Simulation summary

AmFr₂O₃ [Cmc2₁] by r2SCAN => N_v at 300 K 4.6e+20 cm^-3, VB1–VB2 splitting in the spin channel of the VBM 0.06 eV, splitting between the highest spin-up and highest spin-down valence states 1.22 eV
PuNpAc₂N₆ [P2₁/c] by r2SCAN => N_v at 300 K 1.9e+20 cm^-3, VB1–VB2 splitting in the spin channel of the VBM 0.00 eV, splitting between the highest spin-up and highest spin-down valence states 0.25 eV
K2MnV4O12 [P21/c] by r2SCAN+U => N_v at 300 K 1.4e+20 cm^-3, VB1–VB2 splitting in the spin channel of the VBM 0.00 eV, splitting between the highest spin-up and highest spin-down valence states 1.62 eV
Nb₄InTe₄Se₄ [R3m] by r2SCAN+rVV10 => N_v at 300 K 4.7e+20 cm^-3, VB1–VB2 splitting in the spin channel of the VBM 0.25 eV, splitting between the highest spin-up and highest spin-down valence states 0.18 eV
LiMnF4 [I41md] by r2SCAN+U => N_v at 300 K 9.6e+19 cm^-3, VB1–VB2 splitting in the spin channel of the VBM 0.73 eV, splitting between the highest spin-up and highest spin-down valence states 2.20 eV
CoNiLa₂O₆ [P2₁/c] by r2SCAN+U => N_v at 300 K 2.7e+19 cm^-3, VB1–VB2 splitting in the spin channel of the VBM 0.00 eV, splitting between the highest spin-up and highest spin-down valence states 0.57 eV
Cs2NaGdCl6 [Fm-3m] by r2SCAN+rVV10 => N_v at 300 K 6.5e+20 cm^-3, VB1–VB2 splitting in the spin channel of the VBM 0.00 eV, splitting between the highest spin-up and highest spin-down valence states 0.00 eV
CuNa₄TeO₆ [C2/c] by r2SCAN => N_v at 300 K 7.9e+20 cm^-3, VB1–VB2 splitting in the spin channel of the VBM 0.00 eV, splitting between the highest spin-up and highest spin-down valence states 0.54 eV
CsEuCr2O8 [P-3m1] by r2SCAN => N_v at 300 K 1.1e+21 cm^-3, VB1–VB2 splitting in the spin channel of the VBM 0.00 eV, splitting between the highest spin-up and highest spin-down valence states 0.37 eV
C₁₀H₁₈MnN₄O₁₀ [C2/m] by r2SCAN+U+rVV10 => N_v at 300 K 6.3e+20 cm^-3, VB1–VB2 splitting in the spin channel of the VBM 0.29 eV, splitting between the highest spin-up and highest spin-down valence states 1.42 eV
NpPr₃Rb₄S₈ [R-3m] by r2SCAN+rVV10 => N_v at 300 K 1.2e+20 cm^-3, VB1–VB2 splitting in the spin channel of the VBM 0.00 eV, splitting between the highest spin-up and highest spin-down valence states 1.67 eV
Cd₃CuRb₄F₁₂ [I4/mmm] by r2SCAN => N_v at 300 K 7.8e+19 cm^-3, VB1–VB2 splitting in the spin channel of the VBM 0.89 eV, splitting between the highest spin-up and highest spin-down valence states 0.61 eV
KCuIrBr6 [C2] by r2SCAN+rVV10 => N_v at 300 K 1.2e+20 cm^-3, VB1–VB2 splitting in the spin channel of the VBM 0.09 eV, splitting between the highest spin-up and highest spin-down valence states 0.13 eV
Ac4Co3FeO12 [P-1] by r2SCAN+U => N_v at 300 K 2.3e+19 cm^-3, VB1–VB2 splitting in the spin channel of the VBM 0.03 eV, splitting between the highest spin-up and highest spin-down valence states 0.28 eV
C₄H₁₀CuN₁₂ [P2₁/c] by r2SCAN+rVV10 => N_v at 300 K 2.8e+20 cm^-3, VB1–VB2 splitting in the spin channel of the VBM 0.00 eV, splitting between the highest spin-up and highest spin-down valence states 0.32 eV
C15H11AgCl3N5O3 [P-1] by r2SCAN+rVV10 => N_v at 300 K 1.2e+21 cm^-3, energy separation between the two highest valence bands 0.30 eV